DFT results

r²SCAN predicts that Au2Ga2Bi (I4/mmm) has a nearest-neighbour Au–Ga distance of 2.63 Å and a nearest-neighbour Au–Bi distance of 3.19 Å.
r²SCAN predicts that Zr4InC2As (P-6m2) has an unscreened Drude plasma frequency ħω_p of 3.95 eV, a minimum unscreened ħω_p over polarizations of 1.89 eV, a lowest-energy plasmon of 18.30 eV, a solar energy absorption of an opaque layer of 49 %, a light transmittance τv of a 10 nm layer of 29 % and a spectral extent of optical hyperbolicity of 0.00 eV.
r2SCAN+U gives SrMnP2O7 (P2_1/c) a bulk modulus B of 68 GPa.
r2SCAN+rVV10 predicts that hexagonal WS2(0001) deposited on monoclinic As2Te3(201) has a work of separation of 0.24 J m⁻², a shortest distance across the interface of 3.40 Å and an interface dipole barrier of 0.09 eV.
r2SCAN+rVV10 gives C10H10F2O6 (P-1) a mean atomic volume of 9 Å³/atom.
r²SCAN gives BaNi2Zn3 (Cmcm) (remark: metallic, and in good metals electrons carry most of the heat) a B/G of 3.05, a longitudinal sound velocity of 3.97 km s⁻¹, a shear-wave speed cs of 1.90 km s⁻¹, an average sound velocity of 2.13 km s⁻¹, a Debye temperature of 244 K and a lower limit of lattice thermal conductivity of 0.64 W m⁻¹ K⁻¹.
r²SCAN gives Sr2MnS2F2 (P-4m2) a theoretical smallest direct gap of 2.92 eV.
rev-vdW-DF2 predicts that ZnAg2C2O6 (P-3) has a conduction-band effective mass of 0.61 m0.
r²SCAN gives Rh2VGa (I4/mmm) a mean atomic volume of 14 Å³/atom.
r²SCAN predicts that TaV5Mo4 (P4/mmm) has a plasma energy of 6.37 eV, a root mean square (RMS) electron velocity on the Fermi surface of 4.89 ×10⁵ m/s, a figure of merit ρ0λ of 6.56 ×10⁻¹⁶ Ω m², a ħω_p,min of 5.08 eV, a maximum Drude plasma frequency of 6.92 eV and a ρ × λ (best axis) of 5.56 ×10⁻¹⁶ Ω m².
r²SCAN gives the neutral Va_{Ag} defect in Ag3SnP7 (P2_1/m) (Wyckoff position 2e at (0.07, 0.25, 0.33), Ag-rich limit) an unrelaxed E_form of 1.15 eV.
r²SCAN gives BaCuP2O7 (P-1) an enthalpy of formation of -2.4 eV per atom.
r2SCAN+rVV10 gives Rb2AcUS4 (P2/m) a magnetic moment at the U site of 2.63 μB.
r²SCAN gives epsilon-NbN (P6_3/mmc) (under a pressure of 1.5 GPa, starting symmetry P63/mmc) a density of states within about 0.2 eV of the Fermi energy of 0.553 states/eV per atom.
r2SCAN+rVV10 shifted to the HSE06 gap gives MoAt3 (P6_3/mcm) a zero-frequency electronic refractive index of 2.71, a clamped-ion dielectric permittivity ε(∞) of 7.36, a 589 nm refractive index of 3.34, a static electronic birefringence of 0.242, a birefringence at 589 nm of 0.532 and an energy at which direct absorption first reaches 1 per micrometre of 2.18 eV.
r²SCAN gives YbMn2As2 (P-3m1) an occupied As 4s band center relative to the Fermi level of -11.74 eV, a n(As 4p) per atom summed over filled states of 4.2 and an occupied As 4p band center relative to the Fermi level of -3.62 eV.